Simulation summary

r2SCAN predicts that Y3Zn2Si3 (Cmcm) has a field gradient Vzz (Zn) of 1.21 ×10²¹ V/m², a field gradient's asymmetry (Zn) of 0.68, a quadrupole coupling size (Zn) of 3.56 MHz and a highest NQR line (Zn) of 0.992 MHz.

r2SCAN gives PdCuAu14 (#123) a field gradient Vzz (Cu) of -0.29 ×10²¹ V/m², a field gradient's asymmetry (Cu) of 0.00, a quadrupole coupling size (Cu) of 1.54 MHz and a highest NQR line (Cu) of 0.769 MHz.

r2SCAN+rVV10 gives C12H24MnN6O8 (#2) a field gradient Vzz (Mn) of -2.91 ×10²¹ V/m², a field gradient's asymmetry (Mn) of 0.40, a quadrupole coupling size (Mn) of 23.2 MHz and a highest NQR line (Mn) of 6.77 MHz.

r2SCAN predicts that Zr4FeN2 (#63) has a field gradient Vzz (Fe) of -4.52 ×10²¹ V/m², a field gradient's asymmetry (Fe) of 0.51, a field gradient Vzz (N) of 0.40 ×10²¹ V/m², a field gradient's asymmetry (N) of 0.79, a quadrupole coupling size (N) of 0.198 MHz and a highest NQR line (N) of 0.188 MHz.

r2SCAN predicts that Zr5CoPt2 (#55) has a field gradient Vzz (Co) of -6.82 ×10²¹ V/m², a field gradient's asymmetry (Co) of 0.53, a quadrupole coupling size (Co) of 69.3 MHz and a highest NQR line (Co) of 14.4 MHz.

r2SCAN gives Ba4Ru3TaO12 (#166) a field gradient Vzz (Ta) of 5.66 ×10²¹ V/m², a field gradient's asymmetry (Ta) of 0.29, a quadrupole coupling size (Ta) of 434 MHz and a highest NQR line (Ta) of 92.1 MHz.

r2SCAN+rVV10 gives Cs2CoS2 (Ibam) a field gradient Vzz (Cs) of -5.99 ×10²¹ V/m², a field gradient's asymmetry (Cs) of 0.23, a quadrupole coupling size (Cs) of 0.497 MHz, a highest NQR line (Cs) of 0.106 MHz, a field gradient Vzz (Co) of -2.47 ×10²¹ V/m² and a field gradient's asymmetry (Co) of 0.45.

r2SCAN gives Ag2Se2O7 (#14) a field gradient Vzz (Ag) of 3.61 ×10²¹ V/m², a field gradient's asymmetry (Ag) of 0.19, a field gradient Vzz (Se) of 16.4 ×10²¹ V/m² and a field gradient's asymmetry (Se) of 0.04.

r2SCAN gives Ba3Rh4Ge4 (#217) a field gradient Vzz (Ba) of -27.7 ×10²¹ V/m², a field gradient's asymmetry (Ba) of 0.00, a quadrupole coupling size (Ba) of 158 MHz, a highest NQR line (Ba) of 78.9 MHz, a field gradient Vzz (Rh) of -1.43 ×10²¹ V/m² and a field gradient's asymmetry (Rh) of 0.00.

r2SCAN predicts that NiRhZnIn (#47) has a field gradient Vzz (Ni) of 2.83 ×10²¹ V/m², a field gradient's asymmetry (Ni) of 0.42, a quadrupole coupling size (Ni) of 11.1 MHz, a highest NQR line (Ni) of 5.70 MHz, a field gradient Vzz (Rh) of 2.74 ×10²¹ V/m² and a field gradient's asymmetry (Rh) of 0.78.

r2SCAN+U+rVV10 predicts that MnAl2Br2Cl6 (#12) has a field gradient Vzz (Mn) of -1.65 ×10²¹ V/m², a field gradient's asymmetry (Mn) of 0.53, a quadrupole coupling size (Mn) of 13.2 MHz, a highest NQR line (Mn) of 3.77 MHz, a field gradient Vzz (Al) of -1.85 ×10²¹ V/m² and a field gradient's asymmetry (Al) of 0.31.

r2SCAN predicts that RbTl2AlF6 (#166) has a field gradient Vzz (Rb) of -7.01 ×10²¹ V/m², a field gradient's asymmetry (Rb) of 0.00, a quadrupole coupling size (Rb) of 22.6 MHz, a highest NQR line (Rb) of 11.3 MHz, a field gradient Vzz (Tl) of 1.36 ×10²¹ V/m² and a field gradient's asymmetry (Tl) of 0.00.

r2SCAN gives La2Rh3GaSi4 (#115) a field gradient Vzz (La) of 6.26 ×10²¹ V/m², a field gradient's asymmetry (La) of 0.77, a quadrupole coupling size (La) of 31.2 MHz, a highest NQR line (La) of 6.27 MHz, a field gradient Vzz (Ga) of -5.33 ×10²¹ V/m² and a field gradient's asymmetry (Ga) of 0.00.

r2SCAN predicts that Sr3In2Ga4 (#12) has a field gradient Vzz (In) of 5.17 ×10²¹ V/m², a field gradient's asymmetry (In) of 0.74, a quadrupole coupling size (In) of 96.5 MHz and a highest NQR line (In) of 15.3 MHz.

r2SCAN predicts that BiGaWO6 (#163) has a field gradient Vzz (Bi) of -6.27 ×10²¹ V/m², a field gradient's asymmetry (Bi) of 0.00, a quadrupole coupling size (Bi) of 64.0 MHz, a highest NQR line (Bi) of 10.7 MHz, a field gradient Vzz (Ga) of 0.34 ×10²¹ V/m² and a field gradient's asymmetry (Ga) of 0.00.

r2SCAN predicts that Zr3Ti2Al3 (#193) has a field gradient Vzz (Zr) of -4.95 ×10²¹ V/m², a field gradient's asymmetry (Zr) of 0.29, a quadrupole coupling size (Zr) of 21.1 MHz, a highest NQR line (Zr) of 6.22 MHz, a field gradient Vzz (Ti) of -1.47 ×10²¹ V/m² and a field gradient's asymmetry (Ti) of 0.04.

r2SCAN gives LaNiPdSn2 (#129) a field gradient Vzz (La) of 3.99 ×10²¹ V/m², a field gradient's asymmetry (La) of 0.00, a quadrupole coupling size (La) of 19.9 MHz, a highest NQR line (La) of 4.26 MHz, a field gradient Vzz (Pd) of -1.41 ×10²¹ V/m² and a field gradient's asymmetry (Pd) of 0.00.

r2SCAN+rVV10 gives C3H7NO4 (#33) a field gradient Vzz (N) of -3.46 ×10²¹ V/m², a field gradient's asymmetry (N) of 0.08, a quadrupole coupling size (N) of 1.71 MHz and a highest NQR line (N) of 1.32 MHz.

r2SCAN predicts that Nb2Rh2In (#127) has a field gradient Vzz (In) of 4.17 ×10²¹ V/m², a field gradient's asymmetry (In) of 0.00, a quadrupole coupling size (In) of 77.8 MHz and a highest NQR line (In) of 13.0 MHz.

r2SCAN+rVV10 gives K2TlGeBr5 (Cmc21) a field gradient Vzz (Tl) of 8.48 ×10²¹ V/m², a field gradient's asymmetry (Tl) of 0.23, a field gradient Vzz (Ge) of -4.23 ×10²¹ V/m², a field gradient's asymmetry (Ge) of 0.86, a quadrupole coupling size (Ge) of 20.1 MHz and a highest NQR line (Ge) of 3.13 MHz.

r2SCAN predicts that Ce2TaNbN6 (#14) has a field gradient Vzz (Ta) of 7.97 ×10²¹ V/m², a field gradient's asymmetry (Ta) of 0.93, a quadrupole coupling size (Ta) of 611 MHz, a highest NQR line (Ta) of 119 MHz, a field gradient Vzz (Nb) of -3.11 ×10²¹ V/m² and a field gradient's asymmetry (Nb) of 0.98.

r2SCAN gives LiIrTl2H6 (#164) a field gradient Vzz (H) of 1.14 ×10²¹ V/m², a field gradient's asymmetry (H) of 0.09, a quadrupole coupling size (H) of 0.079 MHz and a highest NQR line (H) of 0.061 MHz.

r2SCAN+rVV10 predicts that LiCeYS4 (Imma) has a field gradient Vzz (Y) of 1.41 ×10²¹ V/m² and a field gradient's asymmetry (Y) of 0.61.

r2SCAN+rVV10 gives KAuPaTe4 (#11) a field gradient Vzz (K) of 0.81 ×10²¹ V/m², a field gradient's asymmetry (K) of 0.35, a quadrupole coupling size (K) of 1.18 MHz and a highest NQR line (K) of 0.604 MHz.

r2SCAN+U gives CuZn2SeO6 (C2/c) a field gradient Vzz (Cu) of -19.9 ×10²¹ V/m², a field gradient's asymmetry (Cu) of 0.17, a quadrupole coupling size (Cu) of 106 MHz, a highest NQR line (Cu) of 53.3 MHz, a field gradient Vzz (Zn) of -3.58 ×10²¹ V/m² and a field gradient's asymmetry (Zn) of 0.64.

r2SCAN+rVV10 predicts that Sn2SeCl2 (R-3m) has a field gradient Vzz (Sn) of 1.19 ×10²¹ V/m², a field gradient's asymmetry (Sn) of 0.00, a field gradient Vzz (Se) of 0.88 ×10²¹ V/m², a field gradient's asymmetry (Se) of 0.00, a field gradient Vzz (Cl) of -2.17 ×10²¹ V/m² and a field gradient's asymmetry (Cl) of 0.00.

r2SCAN+U predicts that SrFeO3 (#20) has a field gradient Vzz (Fe) of -2.26 ×10²¹ V/m² and a field gradient's asymmetry (Fe) of 0.91.

r2SCAN+rVV10 gives Rb2PdTe2 (#71) a field gradient Vzz (Rb) of 3.64 ×10²¹ V/m², a field gradient's asymmetry (Rb) of 0.40, a quadrupole coupling size (Rb) of 11.8 MHz, a highest NQR line (Rb) of 6.03 MHz, a field gradient Vzz (Te) of -30.7 ×10²¹ V/m² and a field gradient's asymmetry (Te) of 0.01.

r2SCAN+U predicts that Cr2ZrO7 (#58) has a field gradient Vzz (Cr) of 0.35 ×10²¹ V/m², a field gradient's asymmetry (Cr) of 0.26, a quadrupole coupling size (Cr) of 1.28 MHz, a highest NQR line (Cr) of 0.646 MHz, a field gradient Vzz (Zr) of 0.50 ×10²¹ V/m² and a field gradient's asymmetry (Zr) of 0.68.

r2SCAN predicts that K3YSi2O7 (#194) has a field gradient Vzz (Y) of -1.93 ×10²¹ V/m², a field gradient's asymmetry (Y) of 0.00, a field gradient Vzz (Si) of 2.50 ×10²¹ V/m² and a field gradient's asymmetry (Si) of 0.00.

r2SCAN predicts that Li2Sr2AsP (P-6m2) has a field gradient Vzz (Sr) of -1.47 ×10²¹ V/m², a field gradient's asymmetry (Sr) of 0.00, a quadrupole coupling size (Sr) of 10.9 MHz, a highest NQR line (Sr) of 1.81 MHz, a field gradient Vzz (As) of 4.00 ×10²¹ V/m² and a field gradient's asymmetry (As) of 0.00.

r2SCAN predicts that Pd2InSb (#14) has a field gradient Vzz (In) of 7.76 ×10²¹ V/m², a field gradient's asymmetry (In) of 0.53, a quadrupole coupling size (In) of 145 MHz, a highest NQR line (In) of 23.6 MHz, a field gradient Vzz (Sb) of -9.36 ×10²¹ V/m² and a field gradient's asymmetry (Sb) of 0.36.